DFT results

We ran r2SCAN+rVV10 on Fm-3m YH2(110) on Cc Cu2SnS3(010) (remark: this method failed a lab check: work of separation) and found that its ideal work of separation (W_sep) is 2.94 J/m^2.